HfLuO<sub>3</sub>F [P-1, triclinic] | r2SCAN, of the electrons alone, at long wavelengths | refractive index: 1.953 | birefringence: 0.089
RhSbTe [P2<sub>1</sub>3, cubic] | r2SCAN, of the electrons alone, at long wavelengths | refractive index: 4.830 | birefringence: 0.000